Computed values

1. NdSb(100) on an AlSb(110) substrate: r2SCAN+rVV10 (remark: this method failed a lab check: work of separation) ideal work of separation 0.558 J/m^2
2. Cd5MgTe5S (space group Cm): r2SCAN meta-GGA ΔHf -0.53 eV per atom
3. Ga5Al2P3Sb4 (space group R3m), (0001)-plane biaxial strain: +1%: r2SCAN meta-GGA energy relative to the unstrained structure 2.082 meV per atom, mean in-plane stress σ∥ (positive = tensile) 1.391 GPa
4. PrSn3 (space group Pm-3m): r2SCAN meta-GGA DOS at the Fermi level (SOC included) 0.65 per eV per atom
5. Ru(0001) on a Pt3Si(110) substrate: r2SCAN+rVV10 ideal work of separation 4.62 J/m^2, shortest interfacial contact distance 2.52 Å, work function of Ru minus that of Pt3Si -0.44 eV
6. LiTlNpI6 (space group P-31c), Mössbauer hyperfine parameters of 237Np: r2SCAN meta-GGA Np isomer shift relative to NpAl2 2 mm/s
7. V2W4Mo3 (space group P-3m1): r2SCAN meta-GGA spectral width of the hyperbolic regime 0.00 eV, ⟨ε2^inter⟩ (800–2500 nm) 38
8. La4RuSi (space group C2/c): r2SCAN meta-GGA saturation magnetic polarisation Js 0.031 T, P(EF) -8 %